Ru$_3$VTa$_2$ in #51 by r2SCAN => mean Bader basin volume (Ta) 13.4 Å³, mean Bader basin volume (V) 9.4 Å³, mean Bader basin volume (Ru) 17.9 Å³
Y$_{15}$LuO$_{24}$ in #5 by r2SCAN => mean phonon frequency (Lu) 139 cm-1, mean phonon frequency (Y) 199 cm-1, mean phonon frequency (O) 403 cm-1
SrTi$_{0.25}$Nb$_{0.75}$O$_3$ in #221, randomly mixed alloy by r2SCAN => mean nearest neighbour distances (Nb–O) 2.02 Å, mean nearest neighbour distances (Ti–O) 1.99 Å
ordered HgS$_{0.5}$Te$_{0.5}$ in #122 by HSE06 => volume 30.4 Å³ per atom